DFT-r2SCAN predicts that WTeO₆ (R3̄, No. 148) has a frequency of the most intense IR-active phonon of 707 cm^-1, an IIR of the strongest band of 5068 km/mol, a total integrated IR intensity of 14651 km/mol and a max. polar LO freq. of 922 cm^-1.